First-principles data

formula  space group  theory  Ti–Pt nearest-neighbor distance [Å]  Pt–Sb nearest-neighbor distance [Å]  Zr–Pt nearest-neighbor distance [Å]
Pt₄TiZr₂Sb₄  #121  r²SCAN  2.59  2.70  2.71